Crystal  Space group  System  Theory  Remark  Result
delafossite CuFeO2  R-3m, No. 166  temperature: 600 K  r2SCAN+U  -  single-grain lattice thermal conductivity κ_l (a axis, 100 nm grain) 4.8 W/m-K; κ_L ∥ b (within one 100 nm grain) 4.8 W/m-K; grain-interior phonon thermal conductivity parallel to c at 100 nm grain size 9.1 W/m-K
NiGaAlO4  Imma, No. 74  -  r2SCAN+U  -  volume 9.7 Å³ per atom
LiSc2(SH)S3  Pm  (001) surface  DFT (r2SCAN)  may be polar  γ_surf 0.31 J/m2
ZnC2O4N4H6  Pc, No. 7  -  r2SCAN+rVV10  -  vibrational Helmholtz free energy at 50 K 194 meV per atom; vibrational Helmholtz free energy at 100 K 193 meV per atom; vibrational Helmholtz free energy at 200 K 187 meV per atom; vibrational Helmholtz free energy at 298 K 177 meV per atom; vibrational Helmholtz free energy at 600 K 125 meV per atom; vibrational Helmholtz free energy at 1000 K 16 meV per atom
MnGeO4  C2/m, No. 12  -  rVV10  -  harmonic mean of the directional hole effective masses 2.271 mₑ; Hill-averaged shear modulus G_H 44.31 GPa; Young's modulus (Voigt–Reuss–Hill average) 111.0 GPa; maximum spin magnetic moment on a single atom 2.590 μ_B; Poisson's ratio (Voigt–Reuss–Hill average) 0.252
NH4Cu(HSeO3)2Cl  Pnma  -  DFT (r2SCAN)  -  ΔE to next VB (same spin) 0.00 eV
BaMg9Pd3  C2/m, No. 12  -  DFT (r2SCAN)  metallic, and in good metals electrons carry most of the heat  Pugh ratio (K/G) 2.62; longitudinal wave speed c_L 4.34 km s⁻¹; transverse acoustic velocity 2.18 km s⁻¹; Debye sound velocity v_D 2.45 km s⁻¹; Debye temperature θ_D 263 K; amorphous limit of the lattice thermal conductivity 0.63 W/m-K
Sc3SbTe3  I4132, No. 214  -  r2SCAN+rVV10  -  B_0 49 GPa
ZrMn6Sn6  P6/mmm, No. 191  -  DFT (r2SCAN)  -  volume 18.8 Å³ per atom
AgIr2O6  P-31m, No. 162  -  DFT (r2SCAN)  -  average Bader charge of Ag 1.01 e; average Bader charge of Ir 2.07 e; average Bader charge of O -0.86 e
TiAuZnAl  F-43m, No. 216  -  r2SCAN+SOC  -  density of states within about 0.2 eV of the Fermi energy 0.719 states/eV per atom; average band velocity magnitude at E_F 2.798 10⁵ m/s
HfSnPtS6  P3m1, No. 156  neutral platinum antisite on the tin site (Pt_Sn), supercell size: 36 atoms  r2SCAN+D3(BJ)  -  computed maximum gap around the Fermi energy 1.102 eV; computed HOMO-LUMO gap 1.102 eV
Hf3Si2 on top of InAlP2(110)  -  -  DFT (r2SCAN)  -  interface energy 0.74 J/m2
Sc2Rh4Au2B  I4/mmm, No. 139  -  MS0  doubtful: it includes the strain energy of another functional's geometry  ΔH_f -0.77 eV atom⁻¹
ZrCuSn2  P4/nmm, No. 129  -  the bands' velocities (r2SCAN, with PBEsol's spin-orbit correction)  -  r2SCAN plasma frequency 4.31 eV
ErPtSb  F-43m, No. 216  -  DFT (r2SCAN)  4f levels left out  E_hull 0.0 meV per atom; density 11.55 g/cm^3; ΔH_f (incl. SOC) -1.360 eV atom⁻¹
FeNi2Pt3  Cmmm  -  DFT (r2SCAN)  -  n(Fe 3d) per atom summed over filled states 6.4; Fe 3d-band center vs. E_F (occupied states) -3.88 eV; n(Ni 3d) per atom summed over filled states 8.7; Ni 3d-band center vs. E_F (occupied states) -1.98 eV; n(Pt 5d) per atom summed over filled states 9.0; Pt 5d-band center vs. E_F (occupied states) -3.77 eV
EuPdZnAl2  Fmm2, No. 42  -  r2SCAN+SOC  -  density of states within about 0.4 eV of the Fermi energy 1.260 states/eV per atom; maximum spin magnetic moment on a single atom 6.397 μ_B; largest magnitude of the atomic orbital moment μ_L 0.455 μ_B
TiNiBe4  F-43m, No. 216  -  DFT (r2SCAN)  -  Be–Be nearest-neighbor distance 2.16 Å; minimum Ni–Be interatomic distance 2.54 Å; minimum Ti–Be interatomic distance 2.54 Å
Tb7CoI12  R-3, No. 148  -  r2SCAN+rVV10  4f levels left out  E_hull 0.0 meV per atom; density 6.15 g/cm^3; ΔH_f (incl. SOC) -1.400 eV atom⁻¹
B2 LaMg  Pm-3m  -  DFT (r2SCAN)  -  one-dimensional rms displacement of La atoms at 298 K 0.124 Å; one-dimensional rms displacement of Mg atoms at 298 K 0.140 Å
Pd5CuAg2  I4/mmm, No. 139  -  DFT (r2SCAN)  elastically unstable  density 11.1 g/cm^3
HgZnS2  Pmn21, No. 31  -  DFT (r2SCAN)  -  average Bader charge of Hg 0.60 e; average Bader charge of Zn 0.98 e; average Bader charge of S -0.79 e
cubic NaBr(110) on top of cubic ZnAl2O4(110), fit 2  -  -  r2SCAN+rVV10  -  work per unit area to separate the interface into two free surfaces 0.728 J/m2; closest atomic contact across the interface 2.10 Å; interface dipole (ID) -1.50 eV